Calculated properties

Task: estimate the MACE-MPA-0 (machine-learned potential) result for Pb5ZnSe6 [C2/m, No. 12].
Answer: lowest optical phonon frequency at Γ (imaginary shown as negative) -81.92 cm⁻¹

Task: estimate the GGA-PBEsol result for Ba5Sb2OS [P4/mmm].
Answer: lowest optical phonon frequency at Γ (imaginary shown as negative) -100.5 cm⁻¹

Task: estimate the HSE result for FeVNb [Imma, No. 74] (-1.2% biaxial strain in the (010) plane).
Answer: lowest optical phonon frequency at Γ (imaginary shown as negative) 92.41 cm⁻¹

Q: What does B3LYP give for AlTlZnSe3Te [P1, No. 1] (-0.5% biaxial strain in the (001) plane)?
A: The lowest optical phonon frequency at Γ (imaginary shown as negative) is 58.64 cm⁻¹.

Q: What does r²SCAN give for SnGe4 [Imma, No. 74] (+1.2% biaxial strain in the (100) plane)?
A: The lowest optical phonon frequency at Γ (imaginary shown as negative) is 51.27 cm⁻¹.

Q: What does HSE give for MnNb2Ta [Immm, No. 71] (on the lattice of HfNb2Mn)?
A: The lowest optical phonon frequency at Γ (imaginary shown as negative) is 125.7 cm⁻¹.

Q: What does GGA-PBEsol give for NaHS [I4/m] (+1.2% biaxial strain in the (001) plane)?
A: The lowest optical phonon frequency at Γ (imaginary shown as negative) is 35.27 cm⁻¹, the average high-frequency dielectric constant is 3.718, the mean long-wavelength refractive index is 1.928 and the extraordinary minus ordinary refractive index is -0.129.

Task: estimate the PET-MAD-S 1.6 (machine-learned potential) result for CaSrCl2 [R-3m, No. 166] (remark: doubtful: it relaxed to a cell whose proportions differ from the given one's by over 8%).
Answer: lowest optical phonon frequency at Γ (imaginary shown as negative) 39.67 cm⁻¹

Q: What does PET-OMat-S (machine-learned potential) give for Na2InPS4 [I-42m]?
A: The lowest optical phonon frequency at Γ (imaginary shown as negative) is -35.10 cm⁻¹.

Task: estimate the r²SCAN result for AuKS2 [P4/mbm, No. 127].
Answer: lowest optical phonon frequency at Γ (imaginary shown as negative) 24.64 cm⁻¹, mean κ_lat (T = 300 K) 4.224 W/mK, lattice contribution to the thermal conductivity normal to the c axis at room temperature 0.996 W/mK, lattice thermal conductivity parallel to c (300 K) 10.68 W/mK and isotropic average of the lattice thermal conductivity tensor at room temperature in the absence of isotopic disorder 4.270 W/mK

Q: What does PET-OMat-S (machine-learned potential) give for Pt5Al [P-62m] (on the lattice of Pt5In)?
A: The lowest optical phonon frequency at Γ (imaginary shown as negative) is 16.50 cm⁻¹.

Task: estimate the HSE result for Au2PtBa3Sb3 [R32, No. 155] (on the lattice of Ba3PtAu2As3).
Answer: lowest optical phonon frequency at Γ (imaginary shown as negative) 34.08 cm⁻¹